Simulation summary

formula & symmetry & functional & result \\
\hline
1L-PbI2/1L-PtSeTe & - & r2SCAN+rVV10 & E_bind 10.72 meV Å⁻²; vertical distance between the layers 3.812 Å \\
orthorhombic Pt2ZnGa3 & Pmc21, no. 26 & r²SCAN & Vzz(Zn) 4.25 ×10²¹ V/m²; EFG asymmetry parameter η at the Zn site 0.92; magnitude of e²qQ/h at the Zn site 12.5 MHz; highest pure quadrupole resonance frequency of zinc 3.36 MHz \\